- tetragonal Ta5NbMo4 (P4/mmm, tetragonal): r2SCAN meta-GGA interband ε_2 at 3 eV 19, interband ε_2 at 5 eV 18